Q: What does r2SCAN give for Cr2FeIr3 (Cmmm)?
A: The cell volume per atom is 13.4 Å^3/atom.

Task: estimate the r2SCAN result for CaRhF6 (C2/m).
Answer: hole effective mass at 13° from the a* axis 9.2 m₀, hole effective mass along [010] 21 m₀ and hole effective mass at 13° from the c axis 25 m₀

Task: estimate the PBEsol result for Mg3Hg2STe4 (R3m) (under uniaxial strain of +2% in the [1-100] direction).
Answer: cell volume per atom 31.8 Å^3/atom

Q: What does r²SCAN+rVV10 give for KVBrCl6 (C2)?
A: The valence-band hole effective mass at an angle of 12° to the reciprocal axis c* is 9.6 m₀, the hole band mass in a direction inclined at 12° to [100] is 13 m₀ and the hole effective mass along [010] is 28 m₀.

Task: estimate the HSE06 result for C16H13BrN4O4S (P-1).
Answer: theoretical band gap E_g 2.39 eV

Task: estimate the r²SCAN+rVV10 result for Cu(111) on ZrO2(111) (baddeleyite structure).
Answer: interfacial separation 1.61 Å

Q: What does r2SCAN give for Ni4Zn8In (I4/mmm)?
A: The ⟨q_Bader⟩(Ni) is -0.37 e, the ⟨q_Bader⟩(Zn) is 0.12 e and the ⟨q_Bader⟩(In) is 0.47 e.

Q: What does r²SCAN with HSE06 band edges give for a P substitutional on Si in ZnGa2SiAs4 (I-42m) (at the allowed chemical potentials that minimize its formation energy)?
A: The defect formation energy E^f for a mid-gap Fermi level is 1.19 eV.